Computed values

Compound & Symmetry & Functional & Result \\
\hline
Cu2PdAlSe4 & I-42m & DFT-r2SCAN & occupied Se 4p band centre relative to E$_F$ -3.53 eV \\
Bi3Te2Se & P-3m1 & r²SCAN+rVV10 & occupied Te 5p band centre relative to E$_F$ -3.03 eV; number of 4p electrons per selenium atom in filled states 4.4; occupied Se 4p band centre relative to E$_F$ -3.14 eV \\
monoclinic Y$_4$CTe$_2$S & P2/m & DFT-r2SCAN & occupied Te 5p band centre relative to E$_F$ -3.63 eV; number of 3p electrons per sulfur atom in filled states 4.6; occupied S 3p band centre relative to E$_F$ -5.27 eV \\
monoclinic YSc$_2$Te$_4$ & C2/m & r²SCAN+rVV10 & occupied Te 5p band centre relative to E$_F$ -3.48 eV \\
Y6AuSe2S3 & C2/m & DFT-r2SCAN & occupied S 3p band centre relative to E$_F$ -5.34 eV \\
monoclinic RhGeSe$_4$ & C2/m & r²SCAN+rVV10 & occupied Se 4p band centre relative to E$_F$ -3.04 eV \\
tetragonal Cu$_2$InGeTe$_4$ & I$\bar{4}$2m & r²SCAN+rVV10 & occupied Ge 4s band centre relative to E$_F$ -8.49 eV; number of 4p electrons per germanium atom in filled states 2.2; number of 5s electrons per tellurium atom in filled states 1.8; occupied Te 5s band centre relative to E$_F$ -12.09 eV; number of 5p electrons per tellurium atom in filled states 4.4; occupied Te 5p band centre relative to E$_F$ -3.65 eV \\
trigonal Hf$_3$VC$_2$As$_2$ & P3m1 & DFT-r2SCAN & occupied As 4s band centre relative to E$_F$ -11.23 eV; number of 4p electrons per arsenic atom in filled states 3.7; occupied As 4p band centre relative to E$_F$ -3.24 eV \\
monoclinic ordered Y$_3$AsTe$_{0.5}$Se$_{1.5}$ & C2/m & r²SCAN+rVV10 & occupied Te 5s band centre relative to E$_F$ -12.96 eV; number of 5p electrons per tellurium atom in filled states 4.5; occupied Te 5p band centre relative to E$_F$ -4.55 eV; number of 4p electrons per selenium atom in filled states 4.6; occupied Se 4p band centre relative to E$_F$ -5.09 eV \\
Zr4C2BiAs & P-6m2 & DFT-r2SCAN & occupied Bi 6p band centre relative to E$_F$ -3.49 eV; number of 4s electrons per arsenic atom in filled states 1.5; occupied As 4s band centre relative to E$_F$ -10.84 eV; number of 4p electrons per arsenic atom in filled states 3.8; occupied As 4p band centre relative to E$_F$ -2.81 eV \\
Y3SnC & Pm-3m & DFT-r2SCAN & occupied C 2p band centre relative to E$_F$ -2.56 eV \\
BaCoUS3 & Cmcm & DFT-r2SCAN & occupied U 5f band centre relative to E$_F$ -1.00 eV; number of 3p electrons per sulfur atom in filled states 4.8; occupied S 3p band centre relative to E$_F$ -4.48 eV \\
monoclinic Cu$_2$GaTe$_2$Se & Cc & r²SCAN+rVV10 & occupied Te 5s band centre relative to E$_F$ -11.51 eV; number of 5p electrons per tellurium atom in filled states 4.5; occupied Te 5p band centre relative to E$_F$ -3.01 eV; number of 4p electrons per selenium atom in filled states 4.6; occupied Se 4p band centre relative to E$_F$ -3.81 eV \\
monoclinic Mg$_2$In$_5$Bi$_5$ & C2/m & r²SCAN+rVV10 & occupied Bi 6p band centre relative to E$_F$ -2.70 eV \\
monoclinic NiSnSe$_4$ & C2/m & r²SCAN+rVV10 & occupied Se 4p band centre relative to E$_F$ -3.29 eV \\
tetragonal PaPSe & I4/mmm & DFT-r2SCAN & occupied Se 4p band centre relative to E$_F$ -3.96 eV \\
hexagonal InMo$_3$Se$_3$ & P6$_3$/m & DFT-r2SCAN & occupied Se 4p band centre relative to E$_F$ -4.03 eV \\
rhombohedral ordered YTe$_{0.5}$S$_{0.5}$ & R3m & r²SCAN+rVV10 & occupied S 3p band centre relative to E$_F$ -5.79 eV \\
orthorhombic Cu$_2$Cr$_3$HfS$_8$ & Pmna & DFT-r2SCAN & occupied S 3p band centre relative to E$_F$ -3.39 eV \\
monoclinic Y$_3$ScAs$_4$ & P2/c & DFT-r2SCAN & occupied As 4p band centre relative to E$_F$ -2.36 eV \\
Sr2InAs2 & Cmc21 & r²SCAN+rVV10 & occupied As 4p band centre relative to E$_F$ -2.66 eV \\
tetragonal Ga$_2$BiAs & P$\bar{4}$m2 & r²SCAN+rVV10 & occupied Bi 6p band centre relative to E$_F$ -2.94 eV; number of 4s electrons per arsenic atom in filled states 1.5; occupied As 4s band centre relative to E$_F$ -11.56 eV; number of 4p electrons per arsenic atom in filled states 3.6; occupied As 4p band centre relative to E$_F$ -3.68 eV \\
ZrTeSe2 & P21/m & r²SCAN+rVV10 & occupied Se 4p band centre relative to E$_F$ -3.09 eV \\
rhombohedral Li$_3$CrPu$_3$S$_8$ & R$\bar{3}$m & DFT-r2SCAN & occupied S 3p band centre relative to E$_F$ -2.90 eV \\